First-principles data

r2SCAN+U gives monoclinic Sr2NpMoO6 (strontium neptunium molybdenum oxide) in P21/c a NN Mo–O separation of 2.12 angstrom, a NN Np–O separation of 2.14 angstrom and a NN Sr–O separation of 2.51 angstrom. r2SCAN+rVV10 predicts that tetragonal CaLaCu intermetallic in I4mm has a NN La–Cu separation of 3.04 angstrom and a NN Ca–Cu separation of 3.10 angstrom. r2SCAN+U predicts that orthorhombic RbPuVF6 (rubidium plutonium vanadium fluoride) in Imma has a NN V–F separation of 2.07 angstrom, a NN Pu–F separation of 2.32 angstrom and a NN Rb–F separation of 2.96 angstrom. r2SCAN meta-GGA gives MgRu6As4 in P-6m2 a NN Ru–As separation of 2.39 angstrom and a NN Mg–As separation of 2.95 angstrom. r2SCAN meta-GGA predicts that Sr(NH2)2 in P21/c has a NN N–H separation of 1.02 angstrom and a NN Sr–N separation of 2.61 angstrom. r2SCAN meta-GGA gives TaNbW in Cmcm a NN Nb–W separation of 2.78 angstrom and a NN Ta–W separation of 2.78 angstrom. r2SCAN meta-GGA gives rhombohedral SrMgPtAg intermetallic in R3m a NN Mg–Pt separation of 2.67 angstrom, a NN Mg–Ag separation of 2.77 angstrom and a NN Sr–Pt separation of 3.18 angstrom. r2SCAN meta-GGA gives monoclinic Li3Cd2RhO6 (lithium cadmium rhodium oxide) in C2/m a NN Rh–O separation of 1.97 angstrom, a NN Li–O separation of 1.99 angstrom and a NN Cd–O separation of 2.30 angstrom. r2SCAN+rVV10 predicts that rhombohedral ordered Ba0.5Sr0.5Cl2 in R-3m has a NN Sr–Cl separation of 2.99 angstrom and a NN Ba–Cl separation of 3.12 angstrom. r2SCAN meta-GGA predicts that Li2RhNpO6 in P21/c has a NN Rh–O separation of 1.96 angstrom, a NN Li–O separation of 1.99 angstrom and a NN Np–O separation of 2.04 angstrom. r2SCAN meta-GGA gives tetragonal ordered VFe2Ge0.5Si0.5 in P4/mmm a NN Fe–Si separation of 2.45 angstrom, a NN V–Fe separation of 2.45 angstrom and a NN Fe–Ge separation of 2.48 angstrom. r2SCAN meta-GGA predicts that BaSrGe3 in Cmcm has a shortest Ge–Ge bond length of 2.53 angstrom, a NN Sr–Ge separation of 3.28 angstrom and a NN Ba–Ge separation of 3.51 angstrom. r2SCAN meta-GGA predicts that orthorhombic LaYCo4 intermetallic in Pmmm has a shortest Co–Co bond length of 2.24 angstrom, a NN Y–Co separation of 3.08 angstrom and a NN La–Co separation of 3.09 angstrom. r2SCAN meta-GGA gives Au4AlSn in C2/m a NN Au–Al separation of 2.64 angstrom and a NN Au–Sn separation of 2.88 angstrom. r2SCAN meta-GGA gives rhombohedral ordered Rh2As0.8P0.2 in R-3m a NN Rh–P separation of 2.33 angstrom and a NN Rh–As separation of 2.45 angstrom. r2SCAN+U gives monoclinic Hg2MnF8 (mercury manganese fluoride) in C2/m a NN Mn–F separation of 1.79 angstrom and a NN Hg–F separation of 2.24 angstrom.